Q: What does DFT-PBEsol give for MgGeN2 in I-42d?
A: The bulk modulus is 157 GPa.

Q: What does PET-OMAD-S (machine-learned potential) give for 3C-germanium carbide?
A: The bulk modulus is 177 GPa.

Q: What does DFT-r2SCAN give for Be4MoC3 in P6_3/mmc?
A: The bulk modulus is 251 GPa.

Q: What does DFT-PBEsol give for MoNb in P2_1/m?
A: The bulk modulus is 230 GPa.

Q: What does DFT-PBEsol give for WSi in Pm-3m?
A: The bulk modulus is 248 GPa.

Q: What does DFT-PBEsol give for AlNiRuMo in P4mm?
A: The bulk modulus is 229 GPa.

Measurements on GaSb (F-43m) find a bulk modulus of 57.4 GPa (single crystal, 302 K, from single-crystal elastic constants).
Task: estimate the DFT-PBEsol result for cubic gallium antimonide.
Answer: bulk modulus 52 GPa

Task: estimate the DFT-r2SCAN result for SnCuY in P6_3mc.
Answer: bulk modulus 84 GPa